[LDA against the same mixture relaxed again] Nb₄CoSi (space group P4/mcc), compare: mixture: energy in LDA above the mixture of its competing phases = 32 meV per atom